At the PBEsol+DMFT level, tetragonal FeIr8 [I4/mmm] (+3% biaxial strain in the (001) plane, other dimensions held) shows a Sommerfeld parameter γ of 37.620 mJ/(mol K²).